Q: What does DFT-r2SCAN give for Rh2Zr (space group Pnma)?
A: The shortest Zr–Rh bond length is 2.68 Å.

Q: What does DFT-HSE06 give for TlLa2NaSe4 (space group P2/m)?
A: The formation enthalpy is -1.78 eV atom⁻¹.

Task: estimate the r²SCAN+rVV10 result for a (01-1)-oriented surface of triarsenic acid (space group P-1).
Answer: surface ionization potential (IP) 7.81 eV

Task: estimate the DFT-HSE06 result for ZnCoSnF6 (space group P312).
Answer: calculated bandgap energy 4.54 eV